According to r2SCAN+rVV10, Ca5B3N6 (Im-3m) has a total magnetic moment per atom of 0.0 μB/atom.
At the r2SCAN level, SrGaTeO6 (P-31c) shows a theoretical electronic band gap Eg with SOC included of 0.00 eV.
At the r2SCAN+U and HSE06 level, Sr2V3O8 (C2/m) shows a static relative permittivity of 22.
According to HSE06, CaMg3GeN4 (I41/a) has a theoretical electronic band gap of 3.4 eV.